1. Ru3TiAl2 (P-3m1): DFT-HSE06 (remark: doubtful: it includes the strain energy of another functional's geometry) E_f -0.95 eV per atom
2. hexagonal La₃CuGeS₇ (P6₃), electrons: r2SCAN + spin-orbit coupling maximum power factor per unit relaxation time (PF/τ) for Seebeck magnitudes ≥ 100 μV/K at 300 K 11 ×10¹⁰ W/(m K² s)